[r²SCAN+rVV10] Ge5Se4S (space group R3m): cell volume V (hexagonal axes) = 673.2 Å³, number of formula units Z = 3
[PET-OMat-S (machine-learned potential)] Mn2Li5Ga (space group Pbam, No. 55): cell volume V = 259.0 Å³, number of atoms in the cell = 16, volume per atom = 16.19 Å³